{"formula": "TiP4O12", "sg": "C2/c, No. 15", "xc": "r²SCAN", "average atomic basin volume of titanium from Bader analysis [Å3]": 6.9, "average atomic basin volume of phosphorus from Bader analysis [Å3]": 2.9, "average atomic basin volume of oxygen from Bader analysis [Å3]": 16.0}
{"formula": "Hf3NiN", "sg": "Cmcm", "xc": "HSE06", "remark": "without LO-TO splitting", "highest-frequency Γ mode without LO–TO splitting [cm⁻¹]": 520}
{"formula": "Cs4ThO4", "sg": "C2/m, No. 12", "xc": "r²SCAN+rVV10 shifted to the HSE06 gap", "direct-transition absorption onset at α = 1 × 10⁴ cm⁻¹ [eV]": 3.57, "computed onset–gap separation (E_onset − E_gap) [eV]": 0.43, "direct-transition absorption onset at α = 10 × 10⁴ cm⁻¹ [eV]": 4.18, "optical absorption coefficient for vertical transitions at a wavelength of 589 nm [per μm]": 0.00, "ideal PCE at 0.5 μm absorber thickness (direct transitions only) [%]": 0.9}
{"formula": "Zr6Bi2Sb", "sg": "P-62m, No. 189", "xc": "r²SCAN", "modulus of elasticity in shear [GPa]": 35.9, "Young's modulus E [GPa]": 96.9, "Poisson's coefficient ν": 0.35, "D_calc [g/cm3]": 8.50, "inverse volume compressibility [GPa]": 107, "universal anisotropy index A^U": 0.40}